## Ag2AuF3 [C2/m]
DFT (r2SCAN) results
unit cell volume: 368.2 Å³
number of atoms in the cell: 24

## Ga$_{2}$NV$_{6}$ [I4/mmm, tetragonal]
DFT (r2SCAN) results
unit cell volume: 229.0 Å³
number of atoms in the cell: 18
volume per atom: 12.72 Å³

## P$_{3}$Te$_{2}$Zr$_{4}$ [P$\bar{3}$m1, trigonal]
r2SCAN+D4 results
conventional cell volume: 200.2 Å³
number of atoms in the cell: 9

## Ti4SiSn [C2/m]
PET-OMAD-S (machine-learned potential) results
unit cell volume: 197.1 Å³
number of formula units Z: 2

## La2CuZn [R3m]
HSE06+D3(BJ) results
remark: doubtful: it relaxed to a cell whose proportions differ from the given one's by over 8%
volume of the unit cell (hexagonal axes, Z = 3): 271.9 Å³

## Bi2Cd3Al2Te3 [R3m]
r2SCAN+rVV10 results
unit cell volume (hexagonal axes, Z = 3): 1000 Å³

## BaAl2SnO6 [P4/mmm]
MACE-MPA-0 (machine-learned potential) results
unit cell volume: 113.4 Å³
number of atoms in the cell: 10

## La$_{3}$NaSn$_{4}$Zn$_{4}$ [P$\bar{6}$m2, hexagonal]
DFT-PBEsol results
unit cell volume: 287.8 Å³
number of atoms in the cell: 12

## CaGaPt$_{2}$Sr [C2, monoclinic]
BEEF-vdW results
unit cell volume (Z = 2): 234.0 Å³
volume per atom: 23.40 Å³

## rhombohedral Bi$_{2}$Se$_{3}$
PET-OMat-S+D3(BJ) (machine-learned potential) results
unit cell volume (hexagonal axes): 425.2 Å³
number of formula units Z: 3

## CsHgRbTe [F$\bar{4}$3m, cubic]
hybrid DFT (HSE06) results
unit cell volume: 704.7 Å³
number of formula units Z: 4

## Br$_{6}$CsLiPu [P$\bar{3}$1c, trigonal]
r2SCAN+rVV10 results
unit cell volume: 695.9 Å³
number of atoms in the cell: 18

## GeSi4 [R3m]
DFT-PBE results
unit cell volume (hexagonal axes): 642.5 Å³
number of formula units Z: 6

## YZr$_{3}$ [Pm$\bar{3}$m, cubic]
MACE-MPA-0 (machine-learned potential) results
unit cell volume: 100.2 Å³
number of formula units Z: 1

## spinel Al$_{2}$CdS$_{4}$
MACE-MPA-0 (machine-learned potential) results
unit cell volume: 1111 Å³
number of atoms in the cell: 56

## PdSeTe$_{3}$W [P3m1, trigonal]
DFT (LDA) results
volume of the unit cell (6 atoms): 138.2 Å³
volume per atom: 23.03 Å³

## MgP$_{4}$Si$_{2}$Zn [I$\bar{4}$, tetragonal]
hybrid DFT (HSE06) results
volume of the conventional unit cell: 319.5 Å³
number of formula units Z: 2

## Hf$_{3}$N$_{8}$Si$_{3}$ [P$\bar{6}$, hexagonal]
PET-OMAD-S (machine-learned potential) results
unit-cell volume: 187.4 Å³
number of formula units Z: 1

## Mg$_{3}$NTe$_{2}$ [Pmm2, orthorhombic]
r2SCAN+rVV10 results
conventional cell volume: 1752 Å³
number of atoms in the cell: 72

## Bi$_{2}$GaHfTa$_{2}$Zr$_{3}$ [Amm2, orthorhombic]
DFT (LDA) results
unit-cell volume (18 atoms): 369.7 Å³

## AuCa$_{2}$Sb [I4/mmm, tetragonal]
N12-SX results
conventional cell volume: 209.1 Å³
number of formula units Z: 2
volume per atom: 26.13 Å³

## cubic Cu2Se [Fm-3m]
DFT (LDA) results
cell volume V: 181.8 Å³
number of formula units Z: 4

## HfI$_{6}$Ru [P$\bar{3}$1m, trigonal]
DFT (LDA) results
volume of the unit cell (8 atoms): 263.0 Å³

## S$_{2}$Se$_{2}$Te$_{2}$Zr$_{3}$ [P$\bar{3}$m1, trigonal]
r2SCAN+D3(BJ) results
conventional cell volume: 236.9 Å³
number of atoms in the cell: 9